Simulation summary

## Na2RuIrO6 [R3]
r²SCAN+rVV10 results
remark: the magnetic order is undecided
largest atomic moment: 1.27 μB
magnetisation: 0.00 T

## Tl4CdI6 [P4/mnc]
r²SCAN+rVV10 results
change of the mean refractive index with pressure: 87.66 10⁻³ per GPa
largest stress-optic coefficient: 68.3 per TPa
largest acousto-optic figure of merit for longitudinal sound: 371.62 10⁻¹⁵ s³/kg
largest Brillouin figure n⁷p²/ρv: 1669.4 10⁻⁹ m² s/kg